Computed values

Formula, Space group, Functional, Result
F7Mn2Na, C2/c, r2SCAN+U, cell volume 581.6 Å³; number of atoms in the cell 40; volume per atom 14.54 Å³
Ag3Au3In2, C2, DFT-PBEsol, cell volume (Z = 4) 568.8 Å³